{"compound": "HgSnGePAs", "space_group": "Pm", "method": "SOGGA", "conventional cell volume [Å³]": 116.8, "number of atoms in the cell": 5, "volume per atom [Å³]": 23.37}
{"compound": "Hg2SnGeAs4", "space_group": "I-42m", "method": "PET-MAD-S 1.6 (machine-learned potential)", "conventional cell volume [Å³]": 431.2, "number of formula units Z": 2}
{"compound": "RhGa2", "space_group": "P4/mmm", "method": "DFT (LDA)", "conventional cell volume (Z = 1) [Å³]": 48.77}
{"compound": "LaPtAg", "space_group": "Pnma", "method": "DFT (r2SCAN)", "conventional cell volume [Å³]": 272.3, "number of formula units Z": 4}
{"compound": "Li2TlBr5", "space_group": "Cm", "method": "r2SCAN+rVV10", "conventional cell volume (16 atoms) [Å³]": 545.6}
{"compound": "Sr4CdInSn2", "space_group": "Pmm2", "method": "DFT (r2SCAN)", "conventional cell volume (Z = 1) [Å³]": 284.7}
{"compound": "NbFeAs", "space_group": "P-62m", "method": "DFT (r2SCAN)", "remark": "not the ground state; doubtful: it relaxed to a cell whose proportions differ from the given one's by over 8%", "conventional cell volume [Å³]": 130.9, "number of atoms in the cell": 9, "volume per atom [Å³]": 14.54}
{"compound": "Ti6Ge5", "space_group": "Ibam", "method": "DFT (r2SCAN)", "conventional cell volume (Z = 4) [Å³]": 697.8}